{"compound": "amorphous Si-Ge-Zr-O (cation ratio Si:Ge:Zr = 63:25:12)", "method": "r2SCAN+rVV10", "remark": "a learned potential made the glass; the cells have voids", "vibrational specific heat (harmonic, T = 500 K) [kJ/(kg K)]": 0.770, "vibrational specific heat (harmonic, T = 600 K) [kJ/(kg K)]": 0.814}
{"compound": "Sr₂V₃O₉", "space_group": "Cc, no. 9", "method": "r²SCAN", "modulus of rigidity (G) [GPa]": 40, "tensile modulus [GPa]": 105}
{"compound": "Ga₃AlN₄", "space_group": "Pm, no. 6", "system": "C_N center, lattice site 1a (0.88 0 0.67), growth environment most favourable for its incorporation", "method": "r2SCAN with HSE06 band edges", "ΔEf(q = +3) with the Fermi energy at the VBM [eV]": 2.58, "ΔEf(q = +2) with the Fermi energy at the VBM [eV]": 2.84, "ΔEf(q = 0) with the Fermi energy at the VBM [eV]": 2.58, "ΔEf(q = -1) with the Fermi energy at the VBM [eV]": 3.82}
{"compound": "Hf₃ZrIn₂C₂", "space_group": "P6̄m2, no. 187", "method": "r²SCAN", "electronic density of states near the Fermi level (within about 0.4 eV) [states/eV per atom]": 0.275, "ΔE relative to the P3m1 configuration [meV per atom]": 0.051}